GFN1-xTB (tight binding) predicts that TiSi3C4 [#115] ((001) in-plane biaxial strain of +2%) (remark: doubtful) has an electron effective mass m* of 4.90 mₑ. PBEsol with the coupling to phonons gives MgHg3 [Pm-3m] a Sommerfeld coefficient of 5.86 mJ/(mol K²).